First-principles data

compound	symmetry	functional	remark	result
YbMnSb2	P4/nmm	DFT (r2SCAN)	-	total spin moment 0.00 μB/formula unit
Cu2FeTiSe4	#121	DFT (PBEsol)	-	magnetic moment 0.00 μB/formula unit
MnFeCo20Cu2	Amm2	hybrid DFT (HSE06)	another spin order may be lower	total magnetic moment 42.69 μB per formula unit
InSbS	#62	r²SCAN+rVV10	-	total spin moment 0.00 μB per formula unit
Ni8O9	Cm	r²SCAN+U	the magnetic order is undecided	total magnetic moment 6.00 μB/formula unit
CsScMnI6	#149	DFT (r2SCAN)	another spin order may be lower	total magnetic moment 5.00 μB per formula unit
BaTm2CuO5	#62	r²SCANh	in its own antiferromagnetic order; 4f moments left out	magnetic moment 0.00 μB/formula unit
Ba2RuSnO6	#123	DFT (r2SCAN)	doubtful; another spin order may be lower	total magnetic moment per formula unit 2.05 μB